1. BaAu2SnS4 (C2221): r²SCAN magnetic moment per atom 0.0 μB per atom
2. Ca2Ir2O7 (Fd-3m): r²SCAN magnetic moment per atom 0.1 μB per atom
3. Co2N (Pbcn): r²SCAN magnetic moment per atom 0.0 μB per atom
4. Mn4Co8Sn3Si (R-3m): r²SCAN magnetic moment per atom 1.3 μB per atom
5. V2OF5 (C2): HSE magnetic moment per atom 0.4 μB per atom
6. CaIn2 (P63/mmc): r²SCAN magnetic moment per atom 0.0 μB per atom
7. Ti3SBr4Cl3 (P3): r2SCAN+U+rVV10 magnetic moment per atom 0.3 μB per atom
8. CuCoCr2Te6 (P3m1): r2SCAN+rVV10 (remark: the magnetic order is undecided) magnetic moment per atom 0.6 μB per atom
9. Mo3O5 (P-3c1): r2SCAN+U magnetic moment per atom 0.0 μB per atom
10. Mn3Si (Fm-3m): r²SCAN magnetic moment per atom 0.2 μB per atom
11. Li3NpGe2Se6 (C2/m): r²SCAN magnetic moment per atom 0.0 μB per atom
12. U2ZrN3 (P-3m1): r²SCAN magnetic moment per atom 0.0 μB per atom